Simulation summary

r²SCAN gives NiGe₂ [Cmce, orthorhombic] a states at the Fermi level of 0.37 per eV per atom.
r²SCAN predicts that Y6ThSe8 [Cmmm] has an energy above competing phases of 34 meV/atom and a states at Fermi level of 0.47 per eV per atom.
r²SCAN gives Li3Pr2(BO3)3 [P21/c] a bulk modulus of 108 GPa.
r²SCAN predicts that YCoNi [Imma] has a volume of 15 Å³/atom.
r²SCAN gives interstitial K (Kᵢ) diffusion in β-Ga₂O₃ (+1 charge state) a migration barrier (along [0 1 0]) of 0.39 eV, a upper bound on the migration barrier (within the (2 0 1) plane) of 2.22 eV and a upper bound on the migration barrier (in all three dimensions) of 2.32 eV.
r²SCAN predicts that MnRh₄Al₅ [P4/mmm, tetragonal] has an interband ε2 (3 eV) of 12 and an interband ε2 (5 eV) of 5.6.
r²SCAN gives B₈P₃As₄Sb [Pm, monoclinic] a lowest optical phonon at the zone centre (negative if imaginary) of 108.1 cm⁻¹.
PET-OMat-S (machine-learned potential) predicts that V₃WIr₄ [Imm2, orthorhombic] has a transverse speed of sound in a polycrystal of 2.533 km/s and an elastic Debye temperature of 348.7 K.